First-principles data

Ir₃RhSi₄Sr₂ [P4̄m2, #115]
functional: r²SCAN
cell volume (Z = 1): 176.0 Å³

Al₃C₂ [P3̄m1, #164]
functional: r²SCAN
volume of the unit cell: 121.3 Å³
number of atoms in the cell: 10

LuRu [Pm3̄m, #221]
functional: r²SCAN
unit-cell volume (Z = 1): 36.60 Å³
volume per atom: 18.30 Å³

hexagonal PbPt
functional: r²SCAN
unit-cell volume: 89.28 Å³
number of atoms in the cell: 4

CGe₃ [P4̄m2, #115]
functional: PBE
unit cell volume: 70.33 Å³
number of atoms in the cell: 4

IrNSr [P4/mmm, #123]
functional: r2SCAN+D3
volume of the conventional unit cell (Z = 1): 55.92 Å³

CrO₄Sc [Cmm2, #35]
functional: r2SCAN+U
cell volume V (12 atoms): 131.4 Å³
volume per atom: 10.95 Å³

NbRh₂Zn [P4/mmm, #123]
functional: r²SCAN
volume of the conventional unit cell (4 atoms): 58.12 Å³
volume per atom: 14.53 Å³

HfNi2Si2 [I4/mmm]
functional: r²SCAN
volume of the conventional unit cell: 133.1 Å³
number of formula units Z: 2
volume per atom: 13.31 Å³

D1a Ni₄W
functional: PET-OMat-S (machine-learned potential)
volume of the conventional unit cell (Z = 2): 116.7 Å³
volume per atom: 11.67 Å³

Bi₂SeTe₂ [R3̄m, #166]
functional: LDA
cell volume V (hexagonal axes): 458.4 Å³
number of formula units Z: 3
volume per atom: 30.56 Å³

AlLiSe₂ [R3̄m, #166]
functional: SCAN
unit cell volume (hexagonal axes): 224.0 Å³
number of atoms in the cell: 12
volume per atom: 18.66 Å³

Ga3AlN3P [P3m1]
functional: SCAN+rVV10
conventional cell volume: 105.3 Å³
number of formula units Z: 1

Ca₃CdO₄ [Pmmm, #47]
functional: PBEsol
cell volume V: 106.7 Å³
number of atoms in the cell: 8

AsCd₂P₃Si₂ [C2, #5]
functional: r²SCAN
unit cell volume (16 atoms): 349.3 Å³
volume per atom: 21.83 Å³

Al₃Hf [Fmmm, #69]
functional: r²SCAN
unit-cell volume (Z = 8): 538.4 Å³

Ga4N3P [P-6m2]
functional: r2SCAN+D3(BJ)
unit-cell volume (8 atoms): 141.2 Å³

As₂IrMnSr [I4̄m2, #119]
functional: r²SCAN
volume of the unit cell (10 atoms): 201.6 Å³

AlGa [P4/nmm, #129]
functional: revTPSS
unit cell volume: 66.56 Å³
number of atoms in the cell: 4

Co₃Ni [R3̄m, #166]
functional: SevenNet-l3i5 (machine-learned potential)
volume of the conventional unit cell (hexagonal axes): 130.4 Å³
number of formula units Z: 3

BaCo₂P₄ [I4/mmm, #139]
functional: r²SCAN
volume of the unit cell: 239.3 Å³
number of atoms in the cell: 14
volume per atom: 17.09 Å³

alpha-quartz O₂Si
functional: LDA
unit cell volume: 105.8 Å³
number of formula units Z: 3
volume per atom: 11.76 Å³

B₃Ca₅FO₉ [Cm, #8]
functional: MS2
cell volume: 452.9 Å³
number of atoms in the cell: 36

C₄Ca₂FeMn₃ [C2, #5]
functional: PET-OMat-S (machine-learned potential)
unit-cell volume (Z = 2): 230.9 Å³